Simulation summary

crystal & symmetry & functional & remark & result \\
\hline
CdZn$_3$Be$_2$Se$_2$S$_2$Te$_2$ & P1 & DFT (PBEsol) & - & maximum zone-centre vibrational frequency of the computational cell 492.7 1/cm; mixing enthalpy with respect to P1 Be$_2$Zn$_3$CdSe$_4$Te$_2$ and P1 Be$_2$Zn$_3$CdS$_4$Te$_2$ 11.45 meV/atom \\
Cu2CdSiS2TeSe & P1 & HSE06 hybrid DFT & - & maximum zone-centre vibrational frequency of the computational cell 491.6 1/cm; mixing enthalpy with respect to C2 Cu$_2$CdSiS$_2$Se$_2$ and C2 Cu$_2$CdSiS$_2$Te$_2$ 6.186 meV/atom \\
Sr$_3$AsP & P3m1 & PET-MAD-S 1.6 (machine-learned potential) & doubtful: it relaxed to a cell whose proportions differ from the given one's by over 8% & maximum zone-centre vibrational frequency of the computational cell 233.2 1/cm; mixing enthalpy with respect to P$\bar{3}$m1 Sr$_3$P$_2$ and P$\bar{3}$m1 Sr$_3$As$_2$ 2.307 meV/atom \\
GaInSe$_2$I$_2$ & P1 & rVV10 & - & maximum zone-centre vibrational frequency of the computational cell 238.4 1/cm; mixing enthalpy with respect to C2/m GaSeI and C2/m InSeI 10.72 meV/atom \\
Ca$_4$O$_4$Br$_3$Cl & Cm & r2SCAN+D3(BJ) & - & maximum zone-centre vibrational frequency of the computational cell 890.0 1/cm; mixing enthalpy with respect to C2/m CaOCl and C2/m CaOBr 0.642 meV/atom \\
PtSnS$_3$Te & Pm & HSE06+D3(BJ) & - & maximum zone-centre vibrational frequency of the computational cell 348.0 1/cm \\
In$_2$ZnCu$_2$Se$_2$S$_3$ & Cm & r2SCAN meta-GGA & - & maximum zone-centre vibrational frequency of the computational cell 331.0 1/cm; mixing enthalpy with respect to Cm Cu$_2$ZnIn$_2$S$_5$ and Cm Cu$_2$ZnIn$_2$Se$_5$ 3.438 meV/atom \\
NbTaAu$_5$AgS$_8$ & P$\bar{4}$m2 & PET-MAD-S 1.6 (machine-learned potential) & - & maximum zone-centre vibrational frequency of the computational cell 391.5 1/cm; mixing enthalpy with respect to P$\bar{4}$m2 Ag$_6$TaNbS$_8$ and P$\bar{4}$m2 Au$_6$TaNbS$_8$ -1.815 meV/atom \\
Ni$_3$Fe$_3$SbAs$_2$ & P$\bar{6}$2m & SevenNet-0 (machine-learned potential) & not the ground state & maximum zone-centre vibrational frequency of the computational cell 271.4 1/cm \\
In$_2$AlGaN$_4$ & Pc & r2SCAN meta-GGA & - & maximum zone-centre vibrational frequency of the computational cell 707.1 1/cm; mixing enthalpy with respect to Pmn21 GaAl$_3$N$_4$ and Pmn21 GaIn$_3$N$_4$ 5.009 meV/atom \\
Mg$_3$ZnSeS$_3$ & Pmm2 & r2SCAN meta-GGA & - & maximum zone-centre vibrational frequency of the computational cell 356.9 1/cm \\